Formula, Symmetry, Method, Remark, Result
Pd4GeSn, "P-6m2, #187", PBE, -, conventional cell volume 99.80 Å³; number of formula units Z 1
MnFe3Ni3Co, "Pmm2, #25", MEAM (force field), -, conventional cell volume 183.7 Å³; number of formula units Z 2; volume per atom 11.48 Å³
Ir8Cu, "I4/mmm, #139", PET-OMAD-S (machine-learned potential), -, conventional cell volume 249.1 Å³; number of formula units Z 2; volume per atom 13.84 Å³
Ba2Hf2Se3Te3, P-6m2, PBE, doubtful, conventional cell volume 323.1 Å³; number of atoms in the cell 10
half-Heusler VRuSb, "F-43m, #216", r2SCAN, -, conventional cell volume (Z = 4) 216.8 Å³
UWO6, "R-3, #148", r2SCAN+D4, -, "conventional cell volume (hexagonal axes, 24 atoms) 347.0 Å³"
Li2MgSnSe4, "I-4, #82", PET-OMAD-S (machine-learned potential), -, conventional cell volume (16 atoms) 406.1 Å³
MnFe2Co2Ni7, "Pmmm, #47", PET-OMat-S (machine-learned potential), -, conventional cell volume (Z = 1) 133.0 Å³
MgPbN2, R-3m, PBE, -, conventional cell volume (hexagonal axes) 152.6 Å³; number of formula units Z 3; volume per atom 12.71 Å³
Sr3Al2HfO9, "P-3m1, #164", r2SCAN, -, conventional cell volume (15 atoms) 178.8 Å³; volume per atom 11.92 Å³
BiScGeO5, "C2/c, #15", r2SCAN, -, conventional cell volume (Z = 4) 424.3 Å³; volume per atom 13.26 Å³
InBP2, P-4m2, PBEsol, -, conventional cell volume (4 atoms) 70.08 Å³
KIn(O2)F2, "P42/mmc, #131", r2SCAN, -, conventional cell volume (Z = 2) 159.5 Å³
RePt2, Cmcm, PBEsol, -, conventional cell volume (12 atoms) 176.7 Å³
Ba3Al2GeSi, "C2/c, #15", r2SCAN, -, conventional cell volume 890.5 Å³; number of formula units Z 4
silver metaphosphate, "C2/m, #12", HSE06, -, conventional cell volume (20 atoms) 222.8 Å³; volume per atom 11.14 Å³
Pt15TcSe16, "Fmmm, #69", r2SCAN, -, conventional cell volume (128 atoms) 2788 Å³; volume per atom 21.78 Å³
Ni4Ag, I4/m, EAM (force field), -, conventional cell volume 124.4 Å³; number of formula units Z 2
alpha-beryllia, -, r2SCAN, -, conventional cell volume 27.40 Å³; number of formula units Z 2
MgZnRh2N2, "P4/mmm, #123", SG4, -, conventional cell volume 70.65 Å³; number of formula units Z 1
RuGa2, "Fddd, #70", r2SCAN+D4, -, conventional cell volume (24 atoms) 332.4 Å³
Ca4LaSbTe4, "I4/m, #87", r2SCAN, -, conventional cell volume 665.0 Å³; number of atoms in the cell 20; volume per atom 33.25 Å³
LiTlS, "P4/nmm, #129", rev-vdW-DF2, -, conventional cell volume 130.1 Å³; number of formula units Z 2; volume per atom 21.68 Å³
AlB2-type niobium diboride, -, PBEsol, -, conventional cell volume (Z = 1) 27.30 Å³
Eu2CrC4, Ibam, PBE+U, -, conventional cell volume 451.4 Å³; number of formula units Z 4
molybdenum borocarbide, "Cmcm, #63", PBEsol, -, conventional cell volume (Z = 4) 162.7 Å³
MnInZrTe3, "Cmcm, #63", r2SCAN+rVV10, -, conventional cell volume 671.8 Å³; number of formula units Z 4; volume per atom 27.99 Å³
Rb3Ti3O(PO4)3(P2O7), "Pca21, #29", r2SCAN+D4, -, conventional cell volume (124 atoms) 1705 Å³; volume per atom 13.75 Å³
Fr4InSbCl12, "P4/mmm, #123", r2SCAN+rVV10, -, conventional cell volume (18 atoms) 567.5 Å³; volume per atom 31.53 Å³
Ge2N2O, "Cmc21, #36", r2SCAN, -, conventional cell volume (Z = 4) 277.0 Å³
Mn3O5, P-1, r2SCAN+U, -, conventional cell volume (16 atoms) 171.2 Å³; volume per atom 10.70 Å³
TiSTe, "P3m1, #156", r2SCAN+D3(BJ), -, conventional cell volume 210.2 Å³; number of formula units Z 3